Calculated properties

Compound & Space group & Case & Functional & Average lattice thermal conductivity at 300 K (r2SCAN+U) [W/(m·K)] & Lattice thermal conductivity along the least conductive direction at 300 K (BTE, r2SCAN+U) [W/(m·K)] & κ$_{L}$,max/κ$_{L}$,min at 300 K from the r²SCAN+U phonon BTE & Mean phonon Γ/ω (r2SCAN+U, 300 K) [%] & Coherence fraction κ$_{C}$/κ$_{L}$ at 300 K (r2SCAN+U, BTE) [%] \\
\hline
Hf2V2O9 & Cmce & temperature: 300 & Boltzmann equation in r2SCAN+U & 3.32 & 2.92 & 1.28 & 3.0 & 15.33 \\